Computed values

At the r²SCAN level, orthorhombic Zr2S [Pnnm, orthorhombic] (for T = 300 K) shows a phonon frequency below which 50% of the heat is carried for a grain size of 100 nm of 84 cm⁻¹ and a phonon frequency below which 90% of the heat is carried for a grain size of 100 nm of 145 cm⁻¹. According to r²SCAN+U, columbite-type NiV2O6 [Pbcn] (at 300 K) has a phonon frequency below which 50% of the heat is carried for a grain size of 100 nm of 98 cm⁻¹ and a phonon frequency below which 90% of the heat is carried for a grain size of 100 nm of 259 cm⁻¹. At the r²SCAN+rVV10 level, trigonal Ca3Sb2 [P-3m1, trigonal] (for T = 300 K) shows a phonon frequency below which 50% of the heat is carried for a grain size of 100 nm of 46 cm⁻¹ and a phonon frequency below which 90% of the heat is carried for a grain size of 100 nm of 103 cm⁻¹. According to r²SCAN, ε-VO(PO4) [Cc] (at 600 K) has a phonon frequency below which 50% of the heat is carried for a grain size of 100 nm of 86 cm⁻¹ and a phonon frequency below which 90% of the heat is carried for a grain size of 100 nm of 407 cm⁻¹. According to r²SCAN, MgInAlO4 [P4122] (at 600 K) has a phonon frequency below which 50% of the heat is carried for a grain size of 100 nm of 92 cm⁻¹ and a phonon frequency below which 90% of the heat is carried for a grain size of 100 nm of 264 cm⁻¹. At the r²SCAN+rVV10 level, AgCuIn2Te4 [I-42m] (at 300 K) shows a phonon frequency below which 50% of the heat is carried for a grain size of 100 nm of 37 cm⁻¹ and a phonon frequency below which 90% of the heat is carried for a grain size of 100 nm of 79 cm⁻¹. According to r²SCAN, orthorhombic CaGe2O5 [Pbam, orthorhombic] (for T = 600 K) has a phonon frequency below which 50% of the heat is carried for a grain size of 100 nm of 90 cm⁻¹ and a phonon frequency below which 90% of the heat is carried for a grain size of 100 nm of 317 cm⁻¹. At the r²SCAN+rVV10 level, BaSbBr [P21/m] (at 300 K) shows a phonon frequency below which 50% of the heat is carried for a grain size of 100 nm of 61 cm⁻¹ and a phonon frequency below which 90% of the heat is carried for a grain size of 100 nm of 103 cm⁻¹. At the r²SCAN+rVV10 level, stibioclaudetite (SbAsO3) (for T = 300 K) shows a phonon frequency below which 50% of the heat is carried for a grain size of 100 nm of 51 cm⁻¹ and a phonon frequency below which 90% of the heat is carried for a grain size of 100 nm of 206 cm⁻¹. At the r²SCAN+rVV10 level, monoclinic MgBe2Te3 [Cc, monoclinic] (for T = 600 K) shows a phonon frequency below which 50% of the heat is carried for a grain size of 100 nm of 67 cm⁻¹ and a phonon frequency below which 90% of the heat is carried for a grain size of 100 nm of 112 cm⁻¹. At the r²SCAN+rVV10 level, rhombohedral Sr6N2Te3 [R-3c, rhombohedral] (for T = 300 K) shows a phonon frequency below which 50% of the heat is carried for a grain size of 100 nm of 48 cm⁻¹ and a phonon frequency below which 90% of the heat is carried for a grain size of 100 nm of 149 cm⁻¹. At the r²SCAN level, Ta2Co2AlSb [I-42d] (at 300 K) shows a phonon frequency below which 50% of the heat is carried for a grain size of 100 nm of 87 cm⁻¹ and a phonon frequency below which 90% of the heat is carried for a grain size of 100 nm of 175 cm⁻¹. At the r²SCAN+rVV10 level, triclinic Ge8Se7S [P-1, triclinic] (for T = 600 K) shows a phonon frequency below which 50% of the heat is carried for a grain size of 100 nm of 43 cm⁻¹ and a phonon frequency below which 90% of the heat is carried for a grain size of 100 nm of 91 cm⁻¹. At the r²SCAN level, TlPt2S3 [P-3m1] (at 600 K) shows a phonon frequency below which 50% of the heat is carried for a grain size of 100 nm of 75 cm⁻¹ and a phonon frequency below which 90% of the heat is carried for a grain size of 100 nm of 169 cm⁻¹. At the r²SCAN level, cubic La6Sb4O12Te3 [Fd-3m, cubic] (for T = 600 K) shows a phonon frequency below which 50% of the heat is carried for a grain size of 100 nm of 33 cm⁻¹ and a phonon frequency below which 90% of the heat is carried for a grain size of 100 nm of 119 cm⁻¹. At the r²SCAN level, Zn2SnGeP4 [I-4] (at 300 K) shows a phonon frequency below which 50% of the heat is carried for a grain size of 100 nm of 73 cm⁻¹ and a phonon frequency below which 90% of the heat is carried for a grain size of 100 nm of 144 cm⁻¹. At the r²SCAN+rVV10 level, monoclinic LaBiSe3 [P21/m, monoclinic] (for T = 300 K) shows a phonon frequency below which 50% of the heat is carried for a grain size of 100 nm of 42 cm⁻¹ and a phonon frequency below which 90% of the heat is carried for a grain size of 100 nm of 124 cm⁻¹. At the r²SCAN+rVV10 level, monoclinic Ba2CaIn2P4 [C2/m, monoclinic] (for T = 600 K) shows a phonon frequency below which 50% of the heat is carried for a grain size of 100 nm of 49 cm⁻¹ and a phonon frequency below which 90% of the heat is carried for a grain size of 100 nm of 147 cm⁻¹. At the r²SCAN level, orthorhombic GaTaO4 [Pnc2, orthorhombic] (for T = 300 K) shows a phonon frequency below which 50% of the heat is carried for a grain size of 100 nm of 91 cm⁻¹ and a phonon frequency below which 90% of the heat is carried for a grain size of 100 nm of 327 cm⁻¹. According to r²SCAN, orthorhombic Ba3Ti2O7 [Fmm2, orthorhombic] (for T = 300 K) has a phonon frequency below which 50% of the heat is carried for a grain size of 100 nm of 68 cm⁻¹ and a phonon frequency below which 90% of the heat is carried for a grain size of 100 nm of 318 cm⁻¹. According to r²SCAN+U, monoclinic NiPdGaF6 [C2/c, monoclinic] (for T = 300 K) has a phonon frequency below which 50% of the heat is carried for a grain size of 100 nm of 57 cm⁻¹ and a phonon frequency below which 90% of the heat is carried for a grain size of 100 nm of 197 cm⁻¹. At the r²SCAN level, rhombohedral Ba2MgB6O12 [R-3, rhombohedral] (for T = 300 K) shows a phonon frequency below which 50% of the heat is carried for a grain size of 100 nm of 69 cm⁻¹ and a phonon frequency below which 90% of the heat is carried for a grain size of 100 nm of 180 cm⁻¹. According to r²SCAN, tetragonal GdPS4 [I41/acd, tetragonal] (for T = 300 K) has a phonon frequency below which 50% of the heat is carried for a grain size of 100 nm of 37 cm⁻¹ and a phonon frequency below which 90% of the heat is carried for a grain size of 100 nm of 82 cm⁻¹. According to r²SCAN, LaY2TaO7 [Cmcm] (at 600 K) has a phonon frequency below which 50% of the heat is carried for a grain size of 100 nm of 76 cm⁻¹ and a phonon frequency below which 90% of the heat is carried for a grain size of 100 nm of 344 cm⁻¹. According to r²SCAN, hexagonal LuInO3 [P63cm, hexagonal] (for T = 300 K) has a phonon frequency below which 50% of the heat is carried for a grain size of 100 nm of 70 cm⁻¹ and a phonon frequency below which 90% of the heat is carried for a grain size of 100 nm of 152 cm⁻¹. At the r²SCAN level, monoclinic Ca2SiO4 [P21/c, monoclinic] (for T = 600 K) shows a phonon frequency below which 50% of the heat is carried for a grain size of 100 nm of 78 cm⁻¹ and a phonon frequency below which 90% of the heat is carried for a grain size of 100 nm of 299 cm⁻¹. According to r²SCAN, rhombohedral AgTaWO6 [R3, rhombohedral] (for T = 600 K) has a phonon frequency below which 50% of the heat is carried for a grain size of 100 nm of 112 cm⁻¹ and a phonon frequency below which 90% of the heat is carried for a grain size of 100 nm of 358 cm⁻¹. According to r²SCAN+U, orthorhombic InMoO4 [Cmmm, orthorhombic] (for T = 300 K) has a phonon frequency below which 50% of the heat is carried for a grain size of 100 nm of 130 cm⁻¹ and a phonon frequency below which 90% of the heat is carried for a grain size of 100 nm of 273 cm⁻¹. At the r²SCAN+U level, rhombohedral GaAl2VO6 [R3, rhombohedral] (for T = 600 K) shows a phonon frequency below which 50% of the heat is carried for a grain size of 100 nm of 125 cm⁻¹ and a phonon frequency below which 90% of the heat is carried for a grain size of 100 nm of 378 cm⁻¹. At the r²SCAN+U level, rhombohedral CoPtF6 [R-3, rhombohedral] (for T = 300 K) shows a phonon frequency below which 50% of the heat is carried for a grain size of 100 nm of 67 cm⁻¹ and a phonon frequency below which 90% of the heat is carried for a grain size of 100 nm of 183 cm⁻¹. At the r²SCAN level, hexagonal Ba3Rh(CN)3 [P63/m, hexagonal] (for T = 300 K) shows a phonon frequency below which 90% of the heat is carried for a grain size of 100 nm of 95 cm⁻¹. According to r²SCAN, SrBiSbO6 [P-31c] (at 300 K) has a phonon frequency below which 50% of the heat is carried for a grain size of 100 nm of 69 cm⁻¹ and a phonon frequency below which 90% of the heat is carried for a grain size of 100 nm of 191 cm⁻¹.